DFT results

When HfMoN2 in P3m1, trigonal is calculated with GGA-PBEsol, the cell volume is 128.4 Å³ and the number of formula units Z is 3.
We ran r2SCAN meta-GGA on CdHg6SeTe2S4 in Cm and found that its cell volume (Z = 2) is 808.1 Å³.
When TaTi3Pt2Al6 in P3m1, trigonal is calculated with r2SCAN meta-GGA, the cell volume is 186.5 Å³, the number of atoms in the cell is 12 and the volume per atom is 15.54 Å³.
We ran PET-OMat-S (machine-learned potential) on ScHfN2 in P63/mmc and found that its cell volume is 93.27 Å³ and its number of formula units Z is 2.
When Sc2TaCo3 in Cmmm, orthorhombic is calculated with r2SCAN+rVV10, the cell volume is 179.9 Å³ and the number of formula units Z is 2.
When SrCa2LaNi in P4/mmm is calculated with vdW-DF-cx, the cell volume (5 atoms) is 174.5 Å³.
We ran PET-OMat-S (machine-learned potential) on Fe3NiB2 in Fmm2, orthorhombic and found that its cell volume (Z = 4) is 215.9 Å³.
We ran r2SCAN meta-GGA on VPt12Al3 in P4/mmm, tetragonal and found that its cell volume is 235.5 Å³, its number of atoms in the cell is 16 and its volume per atom is 14.72 Å³.
When Sc4CSb2 in I4/mmm is calculated with WC, the cell volume (14 atoms) is 286.6 Å³.
When Na4Ag2PSb in Amm2, orthorhombic is calculated with GGA-PBEsol, the cell volume is 375.2 Å³, the number of atoms in the cell is 16 and the volume per atom is 23.45 Å³.
We ran rVV10 on As4S7 in P-1, triclinic and found that its cell volume is 543.6 Å³ and its number of formula units Z is 2.
We ran PET-MAD-S 1.6 (machine-learned potential) on La5ScSb6 in C2/m and found that its cell volume is 803.5 Å³ and its number of atoms in the cell is 24.